DFT results

NaLi$_2$Sb (Fm$\bar{3}$m) by r²SCAN → mean Bader basin volume (Na) 9.8 Å³, mean Bader basin volume (Li) 4.1 Å³, mean Bader basin volume (Sb) 60.9 Å³
Ba$_6$As$_2$NBr$_3$ (C2/m) by r2SCAN+rVV10 → mean Bader basin volume (Ba) 29.5 Å³, mean Bader basin volume (As) 44.8 Å³, mean Bader basin volume (N) 23.9 Å³, mean Bader basin volume (Br) 43.1 Å³
RaPa$_2$N$_4$ (Fd$\bar{3}$m) by r²SCAN → mean Bader basin volume (Ra) 31.6 Å³, mean Bader basin volume (Pa) 17.9 Å³, mean Bader basin volume (N) 16.8 Å³
Ni$_4$CdP$_3$ (Imm2) by r²SCAN → mean Bader basin volume (Ni) 10.6 Å³, mean Bader basin volume (Cd) 15.9 Å³, mean Bader basin volume (P) 15.0 Å³
La$_2$C$_2$Te (C2/c) by r²SCAN → mean Bader basin volume (La) 22.7 Å³, mean Bader basin volume (C) 15.9 Å³, mean Bader basin volume (Te) 42.9 Å³
TmCoSn (Pnma) by r²SCAN → mean Bader basin volume (Tm) 16.4 Å³, mean Bader basin volume (Co) 17.4 Å³, mean Bader basin volume (Sn) 26.7 Å³
Sc$_9$ZrIn$_2$ (P4/mmm) by r²SCAN → mean Bader basin volume (Sc) 17.4 Å³, mean Bader basin volume (Zr) 43.6 Å³, mean Bader basin volume (In) 40.6 Å³
C$_7$H$_{15}$F$_6$N$_2$O$_2$P (P2$_1$) by r2SCAN+rVV10 → mean Bader basin volume (C) 7.3 Å³, mean Bader basin volume (H) 5.1 Å³, mean Bader basin volume (P) 2.1 Å³, mean Bader basin volume (O) 15.6 Å³, mean Bader basin volume (N) 12.5 Å³, mean Bader basin volume (F) 14.3 Å³
NbNi$_2$Te$_3$ (P2$_1$/m) by r2SCAN+rVV10 → mean Bader basin volume (Ni) 12.9 Å³, mean Bader basin volume (Nb) 14.4 Å³, mean Bader basin volume (Te) 32.2 Å³
SrGaF$_6$ (Fm$\bar{3}$m) by r²SCAN → mean Bader basin volume (Sr) 17.9 Å³, mean Bader basin volume (Ga) 6.3 Å³, mean Bader basin volume (F) 17.3 Å³
ordered CdTe$_{0.2}$S$_{0.8}$ (I$\bar{4}$m2) by r2SCAN+rVV10 → mean Bader basin volume (Cd) 21.3 Å³, mean Bader basin volume (Te) 41.4 Å³, mean Bader basin volume (S) 29.9 Å³
K$_2$AsP$_2$ (Fmmm) by r2SCAN+rVV10 → mean Bader basin volume (K) 22.3 Å³, mean Bader basin volume (As) 35.7 Å³, mean Bader basin volume (P) 32.3 Å³
Au$_5$Ga$_2$Bi$_2$ (P$\bar{1}$) by r²SCAN → mean Bader basin volume (Au) 24.1 Å³, mean Bader basin volume (Ga) 14.2 Å³, mean Bader basin volume (Bi) 30.2 Å³
Fe$_2$CoPt$_8$ (C2/m) by r²SCAN → mean Bader basin volume (Fe) 9.6 Å³, mean Bader basin volume (Co) 10.0 Å³, mean Bader basin volume (Pt) 16.4 Å³
Sc2TeS (P63/mmc) by r²SCAN → mean Bader basin volume (Sc) 11.5 Å³, mean Bader basin volume (Te) 35.2 Å³, mean Bader basin volume (S) 25.9 Å³
Ca$_5$SiO$_4$(PO$_4$)$_2$ (P2$_1$2$_1$2$_1$) by r²SCAN → mean Bader basin volume (Ca) 12.0 Å³, mean Bader basin volume (Si) 2.8 Å³, mean Bader basin volume (P) 2.8 Å³, mean Bader basin volume (O) 15.9 Å³